- Mg<sub>3</sub>Ir<sub>4</sub>Ge<sub>4</sub> (Immm): r²SCAN interband ε<sub>2</sub> averaged over 800–2500 nm 30